Computed values

In$_2$BPAs$_2$ [Pm] by DFT-PBEsol → atomic volume 22.0 Å3/atom
NbO2F [Amm2] by DFT (r2SCAN) → hull distance 110 meV per atom, E$_{coh}$ 6.24 eV atom⁻¹, density 3.95 g cm⁻³ [measured: NbO2F (cubic, Pm-3m): density 4 g/cm³ (298 K)]
FeGeOSe [Pca2$_1$] by DFT (r2SCAN) → largest magnetic moment from the spin density integrated over an atomic sphere 3.08 μB, ΔE (lowest non-altermagnetic order minus lowest altermagnetic order) -34 meV per magnetic atom
Ta6MnGa2 [P-62m] by DFT (r2SCAN) → shear modulus μ 89.3 GPa, Young's modulus E 234 GPa, Poisson's ratio σ 0.31, density 14.3 g cm⁻³, hydrostatic bulk modulus 208 GPa, universal anisotropy index A^U 0.84
V-Mn compound V$_{10}$Mn [C2/m] by DFT (r2SCAN) → N_3d(E$_F$) of V in states/(eV·V atom) 1.16, N_3d(E$_F$) of Mn in states/(eV·Mn atom) 0.59
manganese iron germanide MnFeGe [P$\bar{6}$2m] by r²SCAN + spin-orbit coupling → MAE density 3.80 MJ/m³, magnetocrystalline anisotropy energy 0.47 meV per magnetic atom, anisotropy field B$_a$ 6.2 T, κ (magnetic hardness) 1.42, theoretical maximum energy product 474 kJ/m³, spin magnetization μ₀M 1.54 T
interface between ScIr and O-terminated diamond(001) by DFT (r2SCAN) → interfacial energy per unit area (γ$_{int}$) -5.49 J m⁻²
yttrium technetium silicide YTc$_2$Si [Cmcm], spin-orbit: if heavy by isotropic Eliashberg theory in r²SCAN → r2SCAN-based isotropic Migdal–Eliashberg critical temperature corrected for spin-orbit interaction where applicable 0.4 K